Computed values

At the DFT (r2SCAN) level, NbVTi2O8 in C222 (on the lattice of NbWTi2O8) shows a density of states within about 0.4 eV of the Fermi level of 0.236 states/eV per atom, a spin polarisation near the Fermi level of 95.57 % and a largest spin moment on one atom of 1.669 μB.
According to DFT (r2SCAN), TaCo6Ag5 in Cmmm (remark: doubtful) has a density of states within about 0.4 eV of the Fermi level of 0.659 states/eV per atom.
According to hybrid DFT (HSE06), a neutral Sr vacancy (VSr) (site 2 of 2) in Sr2Au3Ag in Cm (calculated in a cell of 24 atoms) has a density of states within about 0.4 eV of the Fermi level of 0.261 states/eV per atom.
At the DFT (r2SCAN) level, a neutral N vacancy (next to 3 Mo and 3 Nb) in Nb3MoN4 in P-6m2 (32-atom cell) shows a density of states within about 0.4 eV of the Fermi level of 0.330 states/eV per atom.
According to DFT-PBEsol, TiNbC in P3m1 (superlattice with a 1 + 1 repeat) has a density of states within about 0.4 eV of the Fermi level of 0.786 states/eV per atom.
According to DFT-PBEsol, a neutral La vacancy (VLa) (next to 3 Pd and 4 Pt) in La4PtPd3 in Pmm2 (calculated in a cell of 32 atoms) has a density of states within about 0.4 eV of the Fermi level of 0.721 states/eV per atom.
At the DFT-PBEsol level, SrCoPdO6 in P-31m (uniaxial strain ∥ [0001]: -1%) (remark: doubtful: two programs disagree under PBEsol) shows a density of states within about 0.4 eV of the Fermi level of 0.689 states/eV per atom and a spin polarisation near the Fermi level of -18.44 %.
According to DFT (r2SCAN), YZrB4 in P6/mmm (superlattice with a 1 + 1 repeat) has a density of states within about 0.4 eV of the Fermi level of 0.225 states/eV per atom, a Drude plasma energy (mean over directions) of 5.262 eV, a Drude plasma energy (in the basal plane) of 5.451 eV, a Drude plasma energy (along c) of 4.862 eV, a resistivity times mean free path, ρλ (mean over directions) of 13.06 10⁻¹⁶ Ω m² and a resistivity times mean free path, ρλ (in the basal plane) of 12.10 10⁻¹⁶ Ω m².
According to DFT-PBEsol, neutral B at an interstitial site (B(i)) in RuRh2Al3 in P4/mmm (calculated in a cell of 24 atoms) has a density of states within about 0.4 eV of the Fermi level of 0.253 states/eV per atom.
According to vdW-DF3-opt2, C16 Zr2Ni has a density of states within about 0.4 eV of the Fermi level of 1.117 states/eV per atom.
At the DFT (LDA) level, Zn3Y2Mn in P4/mmm shows a density of states within about 0.4 eV of the Fermi level of 0.819 states/eV per atom, a spin polarisation near the Fermi level of -16.42 % and a largest spin moment on one atom of 3.715 μB.
According to DFT-PBEsol, Ni substituting for Ru (NiRu) in Sc4RuPd3 in P4/mmm (on 1 of 4 sublattice sites) has a density of states within about 0.4 eV of the Fermi level of 0.605 states/eV per atom.
According to HISS, MgZr2Pt9 in P4/mmm has a density of states within about 0.4 eV of the Fermi level of 0.396 states/eV per atom.
According to DFT-PBEsol, TaMoRu2Si2 in Pmm2 (superlattice with a 1 + 1 repeat) has a density of states within about 0.4 eV of the Fermi level of 0.503 states/eV per atom.
At the OFR2 level, Ti substituting for Hf (12-fold site) in Hf3Ni7 in P-1 (16.7% Ti) shows a density of states within about 0.4 eV of the Fermi level of 0.704 states/eV per atom.
According to r²SCAN+SOC, Ta2ZrN3 in P63/mmc (on the lattice of Ta2NbN3) has a density of states within about 0.4 eV of the Fermi level of 0.330 states/eV per atom.